Calculated properties

We ran DFT-PBEsol on FeBaSO₆ (#149) and found that its cell volume is 111.5 Å³, its number of atoms in the cell is 9 and its volume per atom is 12.39 Å³.
When SiPN₃ (#9) is calculated with DFT-r2SCAN, the volume of the conventional unit cell (20 atoms) is 224.4 Å³.
We ran DFT (LDA) on SnGe (#187) and found that its unit-cell volume is 217.7 Å³ and its number of formula units Z is 4.
We ran DFT-r2SCAN on Zn₄Ag₂Ca₃ (#12) and found that its unit-cell volume (18 atoms) is 400.0 Å³.
We ran DFT-r2SCAN on Li2SnWN4 (Pmn21) and found that its cell volume V is 204.5 Å³ and its number of atoms in the cell is 16.
We ran DFT-PBEsol on ZrSi2Ge3 (Cm) and found that its volume of the conventional unit cell is 484.3 Å³, its number of formula units Z is 4 and its volume per atom is 20.18 Å³.
We ran r2SCAN+rVV10 on CoTlS₂ (#166) and found that its conventional cell volume (hexagonal axes) is 220.2 Å³ and its number of formula units Z is 3.
When SrSnTe2 (R-3m) is calculated with DFT-r2SCAN, the volume of the unit cell (hexagonal axes, Z = 3) is 426.2 Å³ and the volume per atom is 35.52 Å³.
When CoAgCu5 (R3m) is calculated with MACE-MPA-0 (machine-learned potential), the cell volume (hexagonal axes, Z = 3) is 269.8 Å³ and the volume per atom is 12.85 Å³.
We ran DFT-PBEsol on V2Pd3Zn (P4/mmm) and found that its unit-cell volume is 81.97 Å³ and its number of atoms in the cell is 6.
When Al₃InO₆ (#146) is calculated with DFT-PBEsol, the conventional cell volume (hexagonal axes) is 284.4 Å³, the number of formula units Z is 3 and the volume per atom is 9.479 Å³.
When Ni₃Mo (#59) is calculated with EAM (force field) (remark: doubtful: it relaxed to a cell whose proportions differ from the given one's by over 8%), the cell volume (Z = 2) is 95.69 Å³.
We ran revTPSS on orthorhombic perovskite OsNaO₃ and found that its conventional cell volume (20 atoms) is 219.4 Å³.
We ran DFT-r2SCAN on Mo4B (Cmcm) and found that its conventional cell volume (20 atoms) is 275.2 Å³ and its volume per atom is 13.76 Å³.
When V₆La₃SrLi₄O₁₈ (#123) is calculated with DFT-r2SCAN, the volume of the conventional unit cell is 350.7 Å³, the number of formula units Z is 1 and the volume per atom is 10.96 Å³.
When trilithium arsenide (#194) is calculated with RPBE+D3, the unit-cell volume (8 atoms) is 123.6 Å³.
We ran DFT-PBE on lead titanium oxide (#140) and found that its unit-cell volume is 249.6 Å³ and its number of formula units Z is 4.
We ran DFT-r2SCAN on SnIr₃Nb₃GeSi₂ (#6) and found that its volume of the unit cell is 173.2 Å³ and its number of atoms in the cell is 10.
When TcTiSi (#62) is calculated with DFT-r2SCAN, the unit-cell volume is 173.3 Å³ and the number of formula units Z is 4.
When strontium indium oxide (#227) is calculated with r2SCAN+rVV10, the unit cell volume (Z = 8) is 841.7 Å³ and the volume per atom is 15.03 Å³.
We ran DFT (LDA) on PbLaTe₂ (#123) and found that its unit cell volume is 130.4 Å³, its number of formula units Z is 1 and its volume per atom is 32.59 Å³.
When Sn₂Fe₃Mn₃ (#99) is calculated with DFT-PBEsol, the conventional cell volume is 106.5 Å³ and the number of atoms in the cell is 8.
When orthorhombic strontium molybdenum trioxide is calculated with HSE03, the volume of the conventional unit cell (20 atoms) is 247.3 Å³.
We ran PET-OMat-S+D3(BJ) (machine-learned potential) on SnHfO₄ (#13) and found that its unit-cell volume (12 atoms) is 146.8 Å³.